First-principles data

NaTl2ScCl6 (P2_1/c) by r²SCAN+rVV10 → main component Vzz of the EFG tensor at Na -0.075 ×10²¹ V/m², EFG asymmetry parameter η at the Na site 0.45, Na NQCC (absolute value) 0.190 MHz, max. NQR freq. (Na) 0.098 MHz, main component Vzz of the EFG tensor at Tl -3.55 ×10²¹ V/m², EFG asymmetry parameter η at the Tl site 1
Mn3Pt (P-4m2) by MS-B86bl → net magnetic moment μ 0.00 μ_B/atom
Cu2InIrO6 (C2/c) by r2SCAN → DOS at EF with SOC 0.21 per eV per atom
Ba2InO3I (P4/nmm) by r²SCAN+rVV10 → electron affinity (EA) of a single layer 4.36 eV, layer thickness between outermost atomic planes 13.94 Å, strain ε of the layer when freed from the bulk -0.2 %, stacking period per layer in the parent crystal 16.76 Å, shortest interatomic distance between layers 4.19 Å
Sr2YPd4Sn3 (P-4m2) by r2SCAN → CIELAB lightness L* 76, CIELAB red-green coordinate a* 5, b* value 5, C* value in CIELAB color space 7
Ba2CaCr2O6 (I4/mmm) by r²SCAN+U → mean on-site force constant Φii of Ba 125 N/m, mean on-site force constant Φii of Ca 115 N/m, mean on-site force constant Φii of Cr 323 N/m, mean on-site force constant Φii of O 148 N/m
La3Zn7Ga4 (C2/m) by r2SCAN → Drude plasma energy ħΩ_p 3.02 eV, Fermi velocity vF (rms) 5.05 ×10⁵ m/s, electrical resistivity times electron MFP 29.1 ×10⁻¹⁶ Ω m², ωp,min 2.36 eV, highest plasma frequency ωp in any direction 3.33 eV, ρ × λ (best axis) 23.1 ×10⁻¹⁶ Ω m²
Ti3V3Ga2 (Pmm2) by r2SCAN → atomic volume 15.2 A^3/atom
IrInO4 (P2_1/c) by SevenNet-l3i5 (machine-learned potential) → lowest optical phonon frequency at Γ (imaginary shown as negative) 68.83 cm-1
Co3Ga2Al (P4/mmm) by r2SCAN → ρ × λ (worst axis) 35.7 ×10⁻¹⁶ Ω m²
BiO2 (P4_2/mnm) by r2SCAN → O NQCC (absolute value) 7.04 MHz, max. NQR freq. (O) 2.11 MHz
Mg2InNbN4 (Pmn21) by HSE06 → calculated minimum vertical gap between the valence and conduction bands 3.82 eV, calculated band gap with SOC 3.70 eV
BaCoTeO6 (P312), start: r²SCAN by G0W0 from r²SCAN → G0W0 quasiparticle band gap (r2SCAN starting point) 2.01 eV, G0W0/r2SCAN lowest spin-allowed direct bandgap 2.01 eV, exchange splitting of the conduction band minimum from G0W0 on top of r2SCAN 0.00 eV, valence band edge spin splitting (G0W0 on r2SCAN) 0.00 eV
Ru3WO8 (Immm) by r²SCAN+D3(BJ) → ΔHf -1.48 eV atom⁻¹
Dy2GeO5 (C2/c) by r²SCAN+rVV10 → density 7.25 g/cm^3, energy relative to competing phases 19 meV/atom
Ag2InAlSe2S2 (C2) by r2SCAN → atomic volume 24.5 A^3/atom
cubic titanium cobalt antimonide (110) on top of cubic germanium telluride (110) by r²SCAN+rVV10 with HSE06 band edges → valence band discontinuity ΔEv (positive if higher in TiCoSb) -0.82 eV, conduction band discontinuity ΔEc (positive if higher in TiCoSb) 0.30 eV
La3Rh2Ga3 (C2/m) by r2SCAN → real dielectric function ε1(633 nm) -3.7, imaginary part of the dielectric constant at a wavelength of 633 nm 21
C11H13BrN2O2S2 (P-1) by r²SCAN+rVV10 → atomic volume 10.8 A^3/atom
CoAlAm3S7 (P6_3) by r2SCAN → Fermi-level DOS projected onto Co 3d orbitals (per eV per Co atom) 0.15, Fermi-level DOS projected onto Al 3p orbitals (per eV per Al atom) 0.014, Fermi-level DOS projected onto Am 6d orbitals (per eV per Am atom) 0.065, Fermi-level DOS projected onto Am 5f orbitals (per eV per Am atom) 1.90, Fermi-level DOS projected onto S 3p orbitals (per eV per S atom) 0.17
trigonal lanthanum oxide (0001) on top of titanium dioxide (101) [I4_1/amd] by r²SCAN+rVV10 with HSE06 band edges → valence band discontinuity ΔEv (positive if higher in La2O3) 0.59 eV, conduction band discontinuity ΔEc (positive if higher in La2O3) 2.27 eV
Mn7Co (Im-3m) by r2SCAN → photon-energy span of the hyperbolic band 0.00 eV, C* 4, lightness index L* 71, a* 3, b* value 2, lowest plasma energy Ep over electric-field directions 4.26 eV
Pd6Ag5Ga (Immm) by r2SCAN → absorption cross section per unit volume of a small sphere in water from 400 to 700 nm 22 μm²/μm³, absorption cross section per unit volume of a small sphere in water from 700 to 1350 nm 5.4 μm²/μm³
TaNbN2 (P3m1), oxygen at the nitrogen position (O(N)) (site 3 of 8), x_O = 12.5% by r²SCAN+SOC → density of states N(E) averaged over approximately EF ± 0.4 eV 0.252 states/eV per atom